First-principles data

When GaCo$_{8}$Fe$_{4}$Si$_{3}$ in R-3m, No. 166 is calculated with r2SCAN, the mean atoms-in-molecules (AIM) charge on Fe is 0.45 e, the mean atoms-in-molecules (AIM) charge on Co is -0.28 e, the mean atoms-in-molecules (AIM) charge on Ga is 0.20 e and the mean atoms-in-molecules (AIM) charge on Si is 0.09 e.

When Rb3Sr2PtO6 in C2/m is calculated with HSE06, the magnitude of the largest Pt magnetic moment within atomic spheres is 0.41 μ_B and the magnitude of the largest O magnetic moment within atomic spheres is 0.11 μ_B.

When La5YAs6 in C2/m is calculated with r2SCAN, the average volume per atom is 29.0 Å³ per atom.

We ran r²SCAN+U on VO$_{4}$Se in P2$_{1}$/c, No. 14 and found that its electron effective mass is 2.70 m₀.

When NbSeS in P6$_{3}$mc, No. 186 is calculated with r²SCAN+rVV10, the Nb-site V$_{zz}$ is -7.44 ×10²¹ V/m², the quadrupole asymmetry parameter for niobium is 0.09, the unsigned quadrupole coupling constant (QCC) of Nb is 57.5 MHz, the highest pure quadrupole resonance frequency of niobium is 9.59 MHz, the Se-site V$_{zz}$ is -8.20 ×10²¹ V/m² and the quadrupole asymmetry parameter for selenium is 0.06.

When PtIrCo$_{2}$ in R-3m, No. 166 is calculated with r2SCAN, the average volume per atom is 13.1 Å³ per atom.

We ran r²SCAN+rVV10 on Y$_{2}$TeS$_{2}$ in Immm, No. 71 and found that its centroid of the occupied S 3p PDOS (E$_{VBM}$ = 0) is -2.33 eV.

When Fe2Pt3Zn in P4/mmm is calculated with r2SCAN, the total DOS at the Fermi energy calculated with SOC is 0.47 per eV per atom and the cohesion energy calculated with SO coupling is 4.77 eV per atom.

When Ru$_{2}$MoW in P4/mmm, No. 123 is calculated with PBEsol, the lowest q = 0 optical phonon frequency ν$_{opt}$ (minus sign if imaginary) is 123.1 cm^-1, the 300 K lattice-scattering resistivity in the basal plane is 12.48 μΩ cm, the c-axis ρ$_{e}$-ph at 300 K is 16.09 μΩ cm, the electron-phonon coupling constant λ is 0.917 and the electron mean free path at 300 K is 4.125 nm.

When the (211) surface of rock-salt MnTe in Fm-3m is calculated with r2SCAN (remark: perhaps lowered by a distortion), the surface energy is 0.39 J/m².

We ran r2SCAN on Fe$_{4}$LuGe$_{2}$ in P4$_{2}$/mnm, No. 136 and found that its Lu 5d orbital occupancy per atom is 2.4, its centre of gravity of the occupied Lu 5d states with respect to the Fermi energy is -2.72 eV, its Lu 4f orbital occupancy per atom is 14, its centre of gravity of the occupied Lu 4f states with respect to the Fermi energy is -4.85 eV, its Fe 3d orbital occupancy per atom is 6.7 and its centre of gravity of the occupied Fe 3d states with respect to the Fermi energy is -2.73 eV.

We ran r²SCAN+rVV10 on a neutral vacancy on the Sb sublattice in BiSbTe$_{3}$ in R3m, No. 160 (Sb-rich) and found that its defect formation enthalpy ΔH$_{f}$ is 1.13 eV.

We ran r²SCAN+rVV10 on Bi$_{2}$Ga$_{3}$Ba$_{2}$ in C2/m, No. 12 and found that its computed E$_{g}$ is 0.00 eV.

We ran r²SCAN+rVV10 on the (111) facet of L12 Al$_{3}$Ti (9.1 Å film) (remark: doubtful: it includes the strain energy of another functional's geometry) and found that its surface energy is 1.28 J/m².

When CrSmO$_{3}$ in Pnma, No. 62 (at 300 K) is calculated with r²SCAN+U, the phononic part of the thermal conductivity is 9.4 W/(m·K), the isotopically pure κ$_{ph}$ is 9.6 W/(m·K), the κ$_{ph}$ with boundary scattering for 100 nm grains is 4.9 W/(m·K), the lattice thermal diffusivity (D$_{lat}$) is 3.4 mm²/s, the constant-volume volumetric heat capacity ρc_v is 2.81 MJ/(m³ K) and the C$_{v}$-weighted anharmonic phonon linewidth as % of frequency is 1.5.

When V substituting for W in hR24-WB3 in R-3m (12.5% V) is calculated with LDA, the mean density of states in a window of roughly ±0.4 eV centred on E$_{F}$ is 0.096 states/eV per atom.